First-principles data

## Ni(SO4)2 (space group R3)
r2SCAN+U results
volume: 13.6 Å³/atom

## monoclinic C6H2F4O2 (space group P2_1/c, No. 14), at 1.5 GPa
HSE06+D3 results
volume: 9.8 Å³/atom